r2SCAN+U predicts that RaGdMn2O5 (P4/mmm) has a volume of the conventional unit cell (Z = 1) of 121.9 Å³ and a volume per atom of 13.54 Å³. r2SCAN+U gives Na2Ni2CoO6 (C2/m) a volume of the conventional unit cell (22 atoms) of 229.5 Å³ and a volume per atom of 10.43 Å³. r²SCAN predicts that Pd2PtSb4 (C2/m) has a volume of the conventional unit cell of 310.1 Å³, a number of formula units Z of 2 and a volume per atom of 22.15 Å³. r²SCAN gives LiAgScAlSe4 (I-4) a volume of the conventional unit cell of 406.9 Å³, a number of formula units Z of 2 and a volume per atom of 25.43 Å³. r2SCAN+U+rVV10 predicts that Cs3Fe2Cl9 (P63/mmc) has a volume of the conventional unit cell of 793.2 Å³ and a number of formula units Z of 2. PBEsol gives Cd3Hg2Se5 (R3m) a volume of the conventional unit cell (hexagonal axes) of 852.4 Å³ and a number of formula units Z of 3. rev-vdW-DF2 gives Bi2TeI (R-3m) a volume of the conventional unit cell (hexagonal axes) of 903.6 Å³ and a number of atoms in the cell of 24. EAM (force field) predicts that WAg (Cmmm) has a volume of the conventional unit cell (4 atoms) of 68.08 Å³ and a volume per atom of 17.02 Å³. r2SCAN+U predicts that CeTm2O4 (Pnma) has a volume of the conventional unit cell (Z = 4) of 381.4 Å³. PBEsol predicts that Ga3AlO6 (Cm) has a volume of the conventional unit cell (20 atoms) of 206.8 Å³ and a volume per atom of 10.34 Å³. PBE predicts that YAl2 (Fd-3m) has a volume of the conventional unit cell (Z = 8) of 487.6 Å³ and a volume per atom of 20.32 Å³. PBE gives C16 Zr2Ni a volume of the conventional unit cell of 220.5 Å³ and a number of atoms in the cell of 12. PBEsol gives Ru7Ag3 (P-6m2) a volume of the conventional unit cell of 142.8 Å³ and a number of atoms in the cell of 10. OFR2 gives Ga4Te3Se3 (P1) a volume of the conventional unit cell of 279.0 Å³, a number of formula units Z of 1 and a volume per atom of 27.90 Å³. r²SCAN gives wolframite-type InVO4 a volume of the conventional unit cell (Z = 2) of 131.8 Å³. PET-OMat-S (machine-learned potential) gives WNbV2O8 (Cmmm) (remark: doubtful: it relaxed to a cell whose proportions differ from the given one's by over 8%) a volume of the conventional unit cell of 277.0 Å³ and a number of atoms in the cell of 24. r²SCAN gives TiMoP2 (P-3m1) a volume of the conventional unit cell (Z = 1) of 59.10 Å³ and a volume per atom of 14.78 Å³. PBEsol predicts that In3PAs2 (Imm2) has a volume of the conventional unit cell (Z = 2) of 327.3 Å³. r2SCANh+SOC gives chalcopyrite AgAlSe2 a volume of the conventional unit cell (16 atoms) of 392.7 Å³. LDA predicts that Ba2HfO4 (I4/mmm) has a volume of the conventional unit cell (14 atoms) of 224.9 Å³ and a volume per atom of 16.06 Å³. optPBE-vdW gives Ba2In7Sn (P-4m2) a volume of the conventional unit cell of 319.8 Å³, a number of atoms in the cell of 10 and a volume per atom of 31.98 Å³. BEEF-vdW predicts that KNaPb2Br6 (R3) has a volume of the conventional unit cell (hexagonal axes) of 1138 Å³, a number of formula units Z of 3 and a volume per atom of 37.93 Å³. r2SCAN+rVV10 gives ZnSnP2 (P-4m2) a volume of the conventional unit cell (Z = 1) of 89.36 Å³. PBEsol predicts that BeZnSnSiP4 (I-4) has a volume of the conventional unit cell of 307.5 Å³ and a number of atoms in the cell of 16.